Ge, copper interstitial (Cu_{i}) by a hydrogen-like model (on r2SCAN's band mass) (remark: a hydrogen-like estimate) -> donor transition level below the conduction band minimum 0.01 eV, deepest defect level measured from the nearest band edge 0.01 eV
calciotantite (Ta4CaO11), chromium-on-tantalum substitution (CrTa) by r2SCAN, against HSE06's band edges -> donor transition level below the conduction band minimum 3.56 eV, defect acceptor level above the valence band edge 1.93 eV, deepest defect level measured from the nearest band edge 2.52 eV
beta-InSe, titanium-on-selenium substitution (TiSe) by r2SCAN+rVV10, against HSE06's band edges -> donor transition level below the conduction band minimum 0.16 eV, defect acceptor level above the valence band edge 1.07 eV, deepest defect level measured from the nearest band edge 0.25 eV, defect luminescence band maximum 0.01 eV, defect capture barrier Eb (classical) 0.00 eV
chalcopyrite BeGeAs2, hydrogen interstitial (H_{i}) by r2SCAN, against HSE06's band edges -> donor transition level below the conduction band minimum 0.34 eV, defect acceptor level above the valence band edge 0.95 eV, deepest defect level measured from the nearest band edge 0.34 eV, E_f(H_i⁺) at the VBM referenced to H2(g) 1.48 eV
Ba2SrWO6 [C2/m], interstitial Ni by r2SCAN, against HSE06's band edges -> donor transition level below the conduction band minimum 1.18 eV, deepest defect level measured from the nearest band edge 1.50 eV
SnSCNF [Pnma, #62], aluminum interstitial (Al_{i}) by r2SCAN+rVV10, against HSE06's band edges -> donor transition level below the conduction band minimum 1.70 eV, defect acceptor level above the valence band edge 2.30 eV, deepest defect level measured from the nearest band edge 1.72 eV
Be4PoTe3 [I-42m], interstitial H by r2SCAN, against HSE06's band edges -> donor transition level below the conduction band minimum 1.68 eV, deepest defect level measured from the nearest band edge 0.68 eV, defect acceptor level above the valence band edge 0.68 eV, formation energy of H_i⁺ at the VBM 1.48 eV
W2Ti3O12 [Pbcn, #60], chlorine interstitial (Cl_{i}) by r2SCAN, against HSE06's band edges -> donor transition level below the conduction band minimum 2.01 eV, defect acceptor level above the valence band edge 1.70 eV, deepest defect level measured from the nearest band edge 1.70 eV